We ran r2SCAN meta-GGA on MgMoO4 (P2/c) and found that its electron Fröhlich coupling constant is 3.28, its electron polaron binding energy E_p is 288 meV, its polaronic electron mass is 5.7 m_0 and its average energy of the polar longitudinal-optic modes is 84 meV. When orthorhombic BaIn2O4 (No. 62) is calculated with r2SCAN meta-GGA, the electron Fröhlich coupling constant is 1.22, the electron polaron binding energy E_p is 77 meV, the polaronic electron mass is 0.34 m_0 and the average energy of the polar longitudinal-optic modes is 62 meV. We ran r2SCAN meta-GGA on rhombohedral CaInF3 (No. 160) and found that its electron Fröhlich coupling constant is 3.10, its electron polaron binding energy E_p is 136 meV, its polaronic electron mass is 1.0 m_0, its hole Fröhlich coupling constant is 5.98 and its average energy of the polar longitudinal-optic modes is 42 meV. When monoclinic rubidium neodymium tetraphosphate (No. 15) is calculated with r2SCAN meta-GGA, the electron Fröhlich coupling constant is 3.40, the electron polaron binding energy E_p is 165 meV, the polaronic electron mass is 1.1 m_0 and the average energy of the polar longitudinal-optic modes is 46 meV.